Computed values

Ti₄Al₅ in I4/mmm; DFT-r2SCAN; total magnetic moment 0.00 μB per formula unit
Li₂CaAs₂ in I4/mmm; DFT-r2SCAN; total magnetic moment 0.00 μB per formula unit
Y3NiLi2Al3 in P-62m; vdW-DF-cx; total magnetic moment 0.00 μB per formula unit
SrBiFeZrO₆ in R3; MS2 (remark: not the ground state); total magnetic moment 1.0 μB per formula unit
NiMn₅O₁₂ in C2/m; r²SCAN+U+rVV10; total magnetic moment 15.00 μB per formula unit
CsBaPd₆Si₂ in P6/mmm; DFT-r2SCAN; total magnetic moment 0.00 μB per formula unit
Ca₄PtO₆ in C2/m; DFT-r2SCAN; total magnetic moment 0.00 μB per formula unit
CaY₃CuAu₃GaSi₃ in P6₃/mmc; DFT-r2SCAN; total magnetic moment 0.00 μB per formula unit
Y₂PtSe₅ in P-3m1; r²SCAN+rVV10; total magnetic moment 0.00 μB per formula unit
Ba₂Mg₂TiN₄ in P4₂/mcm; r²SCAN+rVV10; total magnetic moment 0.00 μB per formula unit
BaMnPF in P4/nmm; DFT-PBEsol (remark: other calculations of this phase find no net moment); total magnetic moment 1.38 μB per formula unit
Mn₂TaNbO₇ in Cmc2₁; DFT-r2SCAN; total magnetic moment 0.00 μB per formula unit